Computed values

forsterite (Mg2SiO4) (Pnma), temperature: 300, grain: 20 | Boltzmann equation in PET-MAD, on a structure that the potential relaxed and DFT didn't | mean lattice thermal conductivity in grains of 20 nm at 300 K by the Boltzmann equation in a learned potential: 4.55 W/(m K)